Calculated properties

compound & space group & case & method & remark & result & expt. \\
\hline
VS & Pnma & - & r2SCAN & - & frequency of the lowest Γ-point optical mode (negative values denote imaginary frequencies) 120.2 cm-1 & - \\
HfGaSi (hafnium gallium silicide) & Imma & - & HISS & - & atomic volume 16 Å³/atom & - \\
ε-TaN & P$\bar{6}$2m & free carriers (electrons) & r2SCAN+SOC & The undoped crystal's own electrons and holes change the coefficient by 10 μV/K or more up to 10²⁰ per cm³ at 300 K, up to 10²¹ at 600 K and up to 10²¹ at 900 K, and the second set's often at heavier doping and lower temperature too. Those values hang on the overlap, and on giving electrons and holes the same relaxation time. r2SCAN can close a real gap. HSE06 gives these bands no gap & thermoelectric power (TEP) at 600 K with doping of 1e+18 per cubic centimetre -2 uV/K; thermoelectric power (TEP) at 600 K with doping of 1e+19 per cubic centimetre -2 uV/K; thermoelectric power (TEP) at 600 K with doping of 1e+20 per cubic centimetre -2 uV/K; thermoelectric power (TEP) at 600 K with doping of 1e+21 per cubic centimetre -4 uV/K & - \\
non-crystalline O$_{66.67}$Si$_{33.33}$ & - & Ge on the Si site (Ge$_{\mathrm{Si}}$), site average at E$_{F}$ = E$_{v}$, reservoirs: elemental Ge and elemental Si & r2SCAN & the same calculation in HSE06 failed its lab check; a learned potential made the glass & ΔE$_{f}$ (charge state 0) 3.96 eV; ΔE$_{f}$ (charge state -1) 9.69 eV; ΔE$_{f}$ (charge state -2) 15.22 eV & - \\
Mg-In-Sn compound Mg$_{8}$In$_{3}$Sn$_{2}$ & Cmmm & - & r2SCAN & - & Bader volume averaged over Mg sites 8.7 Å³; Bader volume averaged over In sites 46.5 Å³; Bader volume averaged over Sn sites 58.6 Å³ & - \\
Zr$_{5}$Pb$_{3}$Sb (zirconium lead antimonide) & P6$_{3}$/mcm & (11$\bar{2}$2) face, Pb termination above 2 Zr & r2SCAN & - & half the trace of the surface stress tensor (tensile positive) 2.0 N/m & - \\
C26H34Br2N2 & P-1 & - & r2SCAN+rVV10 & - & elastic constant C$_{44}$ 5.9 GPa; elastic constant C$_{55}$ 6.3 GPa; elastic constant C$_{66}$ 3.4 GPa; elastic constant C$_{14}$ 0.0 GPa; elastic constant C$_{15}$ 0.0 GPa; elastic constant C$_{16}$ 1.0 GPa & - \\
Ti5Rh4Ga & P4/mmm & - & r2SCAN & - & Im ε$_{inter}$ at ħω = 0.5 eV 83; Im ε$_{inter}$ at ħω = 0.75 eV 50; Im ε$_{inter}$ at ħω = 1 eV 30; Im ε$_{inter}$ at ħω = 1.25 eV 22; Im ε$_{inter}$ at ħω = 1.5 eV 18; Im ε$_{inter}$ at ħω = 2 eV 16 & - \\
SnAg$_{2}$TeSe$_{2}$ & Cmc2$_{1}$ & - & r2SCAN+SOC & The undoped crystal's own electrons and holes change the coefficient by 10 μV/K or more up to 10¹⁸ per cm³ at 300 K, up to 10¹⁹ at 600 K and up to 10²⁰ at 900 K, and the second set's often at heavier doping and lower temperature too. Those values, of which some even have their sign reversed, hang on the gap, and on giving electrons and holes the same relaxation time. r2SCAN usually makes a gap too narrow. HSE06 gives these bands a gap of 0.63 eV & intrinsic Seebeck coefficient along the c axis at room temperature -249 uV/K; intrinsic Seebeck coefficient along the c axis at 600 K -136 uV/K; intrinsic Seebeck coefficient along the c axis at 900 K -93 uV/K & - \\
(100)-oriented CuAu-ordered AlGaAs$_{2}$ surface & P$\bar{4}$m2 & AlAs termination above GaAs, from the bulk band edges & HSE06 & - & surface ionization energy 5.5 eV & - \\
RbAg2YCl6 & R3 & - & r2SCAN+rVV10 & - & atomic volume 27 Å³/atom & - \\
alpha-GaAgO$_{2}$ & - & C on the O site (C$_{\mathrm{O}}$) & HSE06 & further charges may be stable & acceptor ionization energy (-1/0) 1.65 eV; trap depth E$_{c}$ − E$_{t}$ (-1/0) 0.37 eV & - \\
Mo$_{2}$SSe$_{2}$Te & C2/m & - & r2SCAN+D3(BJ) & - & hole eff. mass (directional harmonic avg.) 1.122 m_e & - \\
Ca$_{2}$BiGaO$_{6}$ (calcium bismuth gallium oxide) & P2$_{1}$/c & Si on the Ga site (Si$_{\mathrm{Ga}}$) & r2SCAN with HSE06 band edges & further charges may be stable & donor ionization energy (0/+1) 0.02 eV & - \\
Co2NiAl3 & P4/mmm & - & HSE06 & - & DOS within ~0.2 eV of E$_{F}$ 0.321 states/eV per atom & - \\
hexagonal CdSe & - & uniaxial strain ε = -1.2% along [1$\bar{1}$00] & r2SCAN & - & hole eff. mass (directional harmonic avg.) 0.282 m_e; E$_{strain}$ 0.543 meV per atom; σ (uniaxial, tension positive) -0.495 GPa & unstrained CdSe (P63mc): hole mass = 0.6 m_e \\
HfTiAl6 & P4/mmm & - & r2SCAN & - & unscreened free-electron (Drude) plasma energy 6.39 eV; first (lowest) plasmon energy 16.68 eV; solar-weighted absorptance of an optically thick sample 38 %; luminous transmittance T$_{lum}$ for a 10 nm thin film 27 %; hyperbolic bandwidth 0.00 eV; average interband ε₂ between 800 and 2500 nm 28 & - \\
V2Mn4GeSi & I4mm & - & MACE-MPA-0 (machine-learned potential) & - & G$_{H}$ 96.97 GPa; isotropic Young's modulus in the Voigt–Reuss–Hill (VRH) scheme 250.3 GPa; maximum phonon frequency at Γ (simulation cell) 316.2 cm-1; configurational energy relative to the ordered P4/mmm structure containing 100% unlike pairs 71.21 meV per atom; VRH Poisson's ratio 0.291; polycrystalline longitudinal sound velocity 6.656 km s⁻¹ & - \\
non-crystalline In$_{2}$O$_{3}$-doped ZnO (11.1 mol% In$_{2}$O$_{3}$) & - & - & r2SCAN with HSE06's shift & a learned potential made the glass & n(633 nm) 2.147 & - \\
Sr2GaTaO6 & I4/m & (211) surface & r2SCAN+rVV10 & - & surface energy 1.7 J m-2 & - \\
2H-WS2 & P63/mmc & - & r2SCAN+SOC & The undoped crystal's own electrons and holes change the coefficient by 10 μV/K or more up to 10¹⁸ per cm³ at 900 K, and the second set's often at heavier doping and lower temperature too. Those values hang on the gap, and on giving electrons and holes the same relaxation time. r2SCAN usually makes a gap too narrow. HSE06 gives these bands a gap of 1.60 eV & intrinsic a-axis conductivity per unit relaxation time (σ$_{a}$/τ) at T = 600 K 0.00011 ×10¹⁸ per Ω m s; intrinsic a-axis conductivity per unit relaxation time (σ$_{a}$/τ) at T = 900 K 0.0090 ×10¹⁸ per Ω m s; σ$_{c}$/τ (undoped, 600 K) 9.3e-05 ×10¹⁸ per Ω m s; σ$_{c}$/τ (undoped, 900 K) 0.0074 ×10¹⁸ per Ω m s & - \\
La-Y-Pt-Au compound LaYPtAu & Amm2 & - & r2SCAN & - & optical absorption per unit volume of a small spherical particle in water between 400 and 700 nm 22 μm²/μm³; optical absorption per unit volume of a small spherical particle in water between 700 and 1350 nm 7.3 μm²/μm³ & - \\
Lu$_{2}$HfN$_{3}$ (lutetium hafnium nitride) & P$\bar{3}$m1 & constrained to the Y$_{2}$HfN$_{3}$ lattice & HSE06 & without LO-TO splitting & ω$_{max}$(Γ) 494 cm-1 & - \\
I-42d AgInS2(110) on P-4m2 AlInAs2(112) [zincblende (110)], fit 2 & - & - & r2SCAN+rVV10 & not checked against measurements & band offset VBM(film) − VBM(substrate) -0.55 eV; band offset CBM(film) − CBM(substrate) -0.89 eV & - \\